r2SCAN+D3(BJ) run on monoclinic Mo₃S₅Te in Cm, ultrathin sheet, 2L finished: energy of cleavage = 0.5 J/m²
HSE06+D3 run on CaOBr in C2/m, sheet, 3 layers finished: energy of cleavage = 0.2 J/m²